DFT results

Q: What does r²SCAN give for ZnAl2Te4 (Pc)?
A: The net moment is 0.00 μB/formula unit.

Q: What does r²SCAN give for Zr5Zn4 (P63/mcm, #193)?
A: The magnetic moment is 0.00 μB per formula unit.

Task: estimate the DFT-LDA result for B2 CuTi (Pm-3m) (remark: doubtful).
Answer: magnetic moment 0.63 μB/formula unit

Q: What does r²SCAN give for gallium monotelluride (R3m, #160)?
A: The magnetic moment is 0.00 μB/formula unit.

Task: estimate the r2SCAN+U result for MnReCl6 (R3, #146).
Answer: total spin moment per formula unit 2.0 μB

Task: estimate the HSE result for SrZrN2 (R-3m, #166).
Answer: total spin moment 0.00 μB/formula unit

Q: What does r2SCAN+D4 give for ScZrPt2GeAs (P21/m, #11)?
A: The magnetic moment is 0.00 μB/formula unit.

Q: What does SCAN give for rhombohedral chromic bromide?
A: The total magnetic moment is 3.0 μB/formula unit.

Task: estimate the GGA-PBEsol result for ScHfCo2 (P4/mmm, #123).
Answer: net magnetic moment 1.08 μB per formula unit

Q: What does GGA-PBE give for AgI3 (R-3m, #166)?
A: The net magnetic moment per f.u. is 0.00 μB.

Q: What does r²SCAN give for NaYBeF6 (P21/m)?
A: The net moment is 0.00 μB/formula unit.

Task: estimate the r²SCAN result for MnCoP (Pnma, #62).
Answer: net moment per formula unit 3.10 μB